Calculated properties

compound & symmetry & case & method & longest C bond length in the first coordination shell [Å] & (V − V_0)/V_0 [%] \\
\hline
C₅H₈F₄N₂O & No. 15 & at 1 GPa & r2SCAN+D3(BJ) & 1.542 & -5.879 \\